Computed values

Task: estimate the DFT (PBE) result for the (010) surface plane of TiZrHfN3 in No. 44 (d_slab = 4.4 Å) (remark: doubtful).
Answer: electronic density of states near the Fermi level (within about 0.2 eV) 0.461 states/eV per atom